{"formula": "FeNiIr2", "sg": "I-4m2", "xc": "r2SCAN", "iron electric field gradient (EFG) asymmetry parameter": 0.00, "Vzz(Ni) [×10²¹ V/m²]": 0.77, "nickel electric field gradient (EFG) asymmetry parameter": 0.00, "Ni NQCC (absolute value) [MHz]": 3.01, "highest pure quadrupole resonance frequency of nickel [MHz]": 1.51}
{"formula": "tetragonal Pt₅HfGe", "sg": "P4/mmm", "xc": "r2SCAN", "hafnium electric field gradient (EFG) asymmetry parameter": 0.00, "Vzz(Ge) [×10²¹ V/m²]": 2.44, "germanium electric field gradient (EFG) asymmetry parameter": 0.00}
{"formula": "cubic Cu₃Li₄KF₁₂", "sg": "Im3̄", "xc": "r2SCAN", "copper electric field gradient (EFG) asymmetry parameter": 0.04, "Cu NQCC (absolute value) [MHz]": 91.9, "highest pure quadrupole resonance frequency of copper [MHz]": 46.0, "Vzz(F) [×10²¹ V/m²]": 11.9, "fluorine electric field gradient (EFG) asymmetry parameter": 0.27}
{"formula": "rhombohedral Pt₇Sr₃B₂", "sg": "R3̄m", "xc": "r2SCAN", "boron electric field gradient (EFG) asymmetry parameter": 0.00}
{"formula": "hexagonal InIrHf", "sg": "P6̄2m", "xc": "r2SCAN", "hafnium electric field gradient (EFG) asymmetry parameter": 0.90, "Vzz(In) [×10²¹ V/m²]": 11.1, "indium electric field gradient (EFG) asymmetry parameter": 0.27}
{"formula": "LaAu2Ge2", "sg": "I4/mmm", "xc": "r2SCAN", "lanthanum electric field gradient (EFG) asymmetry parameter": 0.00, "Vzz(Ge) [×10²¹ V/m²]": 4.46, "germanium electric field gradient (EFG) asymmetry parameter": 0.00}
{"formula": "rhombohedral PdMnF₆", "sg": "R3̄", "xc": "r²SCAN+U", "manganese electric field gradient (EFG) asymmetry parameter": 0.02, "fluorine electric field gradient (EFG) asymmetry parameter": 0.15}